formula, space group, theory, remark, net magnetic moment [μB/atom]
AlAcCl6, P21/m, r²SCAN+rVV10, -, 0.00
Ni9O8F2, C2/m, r²SCAN+U, -, 0.95
Li6MnFe8O16, P1, r²SCAN, -, 0.16
Rb2BaMo2O8, R-3m, r²SCAN, -, 0.00
TaB4, P4/mbm, PBE, -, 0.00
SmZn5, F-43m, r²SCAN+rVV10, 4f moments left out, 0.00
Li5PSe, P4/mmm, r²SCAN, -, 0.00
Cs3As7, P21/m, PBEsol, -, 0.00